First-principles data

Q: What does TASK give for LuO4Sb in P2_1/c, no. 14?
A: The computed energy difference ΔEg between the smallest direct and fundamental band gaps in TASK is 0.06 eV.